Formula & Space group & Functional & Result & experiment \\
\hline
LaPd2Zn2 & C2/m & r²SCAN & energy above hull (E$_{hull}$) 52 meV per atom; atomisation energy per atom 3.66 eV per atom; N(E$_F$) 0.53 per eV per atom; unenhanced Sommerfeld coefficient γ 6.25 mJ/(mol K²); density 8.25 g/cm3 & - \\
WO$_3$ (tungsten trioxide) & I23, #197 & r²SCAN, harmonic, at constant volume & lattice specific heat at 298 K in the harmonic approximation (r2SCAN) 72.4 J/(mol K) & WO3 (P21/c): heat capacity 73.8 J/(mol K) (298 K) \\
AuCLa$_2$Ni & P4/mmm, #123 & r²SCAN & energy above hull (E$_{hull}$) 38 meV per atom; atomisation energy per atom 5.22 eV per atom; N(E$_F$) 0.78 per eV per atom; unenhanced Sommerfeld coefficient γ 9.20 mJ/(mol K²); density 8.56 g/cm3; formation energy with SOC -0.517 eV per atom & - \\
Nb$_5$Sn$_2$W & P$\bar{4}$m2, #115 & PBEsol+DMFT & γ 24.664 mJ/(mol K²) & - \\
Pd$_6$SiY$_2$ & R$\bar{3}$m, #166 & r²SCAN & energy above hull (E$_{hull}$) 22 meV per atom; atomisation energy per atom 5.09 eV per atom; N(E$_F$) 0.31 per eV per atom; unenhanced Sommerfeld coefficient γ 6.66 mJ/(mol K²); density 8.93 g/cm3 & - \\
NbMo & Imma & r²SCAN & lowest optical-branch frequency at the BZ center (negative for an imaginary mode) 183.4 cm⁻¹; coefficient of linear expansion at room temperature averaged over the three principal axes 5.568 ppm/K; thermodynamic Grüneisen parameter γ$_{th}$ at room temperature 1.590; molar heat capacity at constant pressure and 300 K 47.58 J/(mol K); S at 298.15 K 58.44 J/(mol K) & - \\
Br$_6$Cs$_2$Rh & Fm$\bar{3}$m, #225 & r²SCAN+rVV10 & energy above hull (E$_{hull}$) 20 meV per atom; atomisation energy per atom 3.01 eV per atom; N(E$_F$) 0.46 per eV per atom; unenhanced Sommerfeld coefficient γ 9.72 mJ/(mol K²); density 4.82 g/cm3 & - \\
Te2O3F2 & P-1 & r²SCAN+rVV10 & phonon entropy at 50 K 16.8 J/(mol K); phonon entropy at 100 K 50.4 J/(mol K); phonon entropy at 200 K 114.1 J/(mol K); phonon entropy at 298 K 165.2 J/(mol K); phonon entropy at 600 K 272.3 J/(mol K); phonon entropy at 1000 K 358.4 J/(mol K) & - \\